DFT results

## Ge2Sn2STe3 [Pmmm]
DFT (PBEsol) results
unit cell volume: 212.4 Å³
number of formula units Z: 1

## CuMn₂InS₄ [#121]
B3LYP results
unit cell volume: 363.4 Å³
number of formula units Z: 2
volume per atom: 22.71 Å³

## Zn₂Al [#65]
vdW-DF-C09 results
unit cell volume: 177.2 Å³
number of formula units Z: 4

## TlInCl6 [C2/m]
r2SCAN+rVV10 results
unit cell volume: 422.9 Å³
number of atoms in the cell: 16

## Ca₄CoNiO₆ [#12]
CHGNet 0.3.0 (machine-learned potential) results
unit cell volume: 306.1 Å³
number of formula units Z: 2
volume per atom: 12.75 Å³

## Ti₃Cd₂B₄ [#164]
r2SCAN+rVV10 results
unit cell volume (9 atoms): 108.8 Å³

## Sc2GeSiO7 [Cm]
DFT (PBEsol) results
unit cell volume: 263.1 Å³
number of formula units Z: 2

## AgCuGeTe₃ [#9]
r2SCAN+rVV10 results
unit cell volume (24 atoms): 682.8 Å³